Computed values

TiNi14Zn (space group P4/mmm, tetragonal) by r²SCAN → cell volume V 174.2 Å³, number of atoms in the cell 16
Sn2GePb5 (space group Cmm2, orthorhombic) by GGA-PBEsol → unit cell volume 593.7 Å³, number of atoms in the cell 16
Hf3ZrCN3 (space group I4mm) by GGA-PBEsol → cell volume 188.0 Å³, number of formula units Z 2, volume per atom 11.75 Å³
Au6Cu2Zn (space group Fmmm) by r²SCAN+rVV10 → unit cell volume (36 atoms) 558.5 Å³, volume per atom 15.51 Å³
PtPd3As (space group C2/m) by PET-MAD-S 1.6 (machine-learned potential) → volume of the unit cell (Z = 4) 321.1 Å³
C11b Cr2Al (space group I4/mmm, tetragonal) by PET-OMat-S (machine-learned potential) → volume of the conventional unit cell 77.18 Å³, number of atoms in the cell 6
Nb3MoRu2 (space group Cmmm) by PET-OMAD-S (machine-learned potential) → unit-cell volume 188.6 Å³, number of formula units Z 2, volume per atom 15.72 Å³
BaPbCu4O6 (space group C2221) by r²SCAN → volume of the unit cell (48 atoms) 662.4 Å³, volume per atom 13.80 Å³
In4Ga3P5Bi2 (space group R3m, rhombohedral) by GGA-PBEsol → unit cell volume (hexagonal axes, Z = 3) 892.5 Å³, volume per atom 21.25 Å³
CeAg3Br8 (space group R-3m) by r²SCAN+rVV10 → cell volume V (hexagonal axes, Z = 3) 1040 Å³
Fe3Cu (space group Pm-3m, cubic) by EAM (force field) → volume of the unit cell 48.01 Å³, number of formula units Z 1
Ag2InBSe4 (space group I-4, tetragonal) by r²SCANh → cell volume V 374.1 Å³, number of formula units Z 2, volume per atom 23.38 Å³
Ca5Ta4O15 (space group P321, trigonal) by r²SCAN → unit-cell volume 300.0 Å³, number of formula units Z 1, volume per atom 12.50 Å³
AgInSeS (space group Pm, monoclinic) by r²SCAN → conventional cell volume (8 atoms) 212.6 Å³
LaYZnGa (space group Imm2) by HISS+SOC → volume of the unit cell (8 atoms) 200.0 Å³, volume per atom 25.00 Å³
Sc2IrAgAl4 (space group Amm2, orthorhombic) by GGA-PBEsol → cell volume 276.5 Å³, number of atoms in the cell 16, volume per atom 17.28 Å³
Mo3Ge4Si2 (space group C222, orthorhombic) by AM05 → unit-cell volume (18 atoms) 255.6 Å³
Hf2N2S (space group Immm, orthorhombic) by PET-MAD-S 1.6 (machine-learned potential) → unit cell volume (Z = 2) 165.8 Å³
BAl3P2As2 (space group Pmm2, orthorhombic) by PET-OMat-S (machine-learned potential) → unit cell volume (8 atoms) 157.2 Å³
Sr2IrGe (space group R3m, rhombohedral) by MACE-MPA-0 (machine-learned potential) → unit cell volume (hexagonal axes) 393.5 Å³, number of formula units Z 3
HfPtAg (space group I4mm, tetragonal) by OFR2 → unit cell volume 103.9 Å³, number of formula units Z 2
Sr2CdAs2 (space group Cmc21, orthorhombic) by SevenNet-l3i5 (machine-learned potential) → cell volume V (Z = 4) 591.6 Å³
ScPb2TaO6 (space group Amm2, orthorhombic) by MACE-MPA-0 (machine-learned potential) → volume of the unit cell 285.9 Å³, number of atoms in the cell 20, volume per atom 14.29 Å³
MnFe2Co2Ni7 (space group P-4m2, tetragonal) by vdW-DF-cx → volume of the unit cell (12 atoms) 128.7 Å³
WZr3Si3Ge (space group Pm, monoclinic) by r²SCAN → unit cell volume 135.1 Å³, number of formula units Z 1
chalcopyrite lithium indium telluride by r²SCAN+rVV10 → unit-cell volume 522.6 Å³, number of formula units Z 4, volume per atom 32.66 Å³
trisodium phosphate (Na3PO4) (space group P21/m, monoclinic) by r²SCAN → unit cell volume 422.7 Å³, number of formula units Z 4
Bi2SnSe4 (space group R-3m, rhombohedral) by r²SCAN → unit cell volume (hexagonal axes) 618.2 Å³, number of formula units Z 3, volume per atom 29.44 Å³
Ti3Au2 (space group I4/mmm, tetragonal) by r²SCAN → conventional cell volume 169.9 Å³, number of atoms in the cell 10, volume per atom 16.99 Å³
barium orthosilicate (Ba2SiO4) (space group P213, cubic) by r²SCAN0 → conventional cell volume (Z = 4) 530.6 Å³
Zr2TiN (space group Immm) by GGA-PBEsol → unit cell volume (8 atoms) 131.6 Å³
LuCoSi3 (space group Cmmm, orthorhombic) by r²SCAN → cell volume 312.4 Å³, number of formula units Z 4, volume per atom 15.62 Å³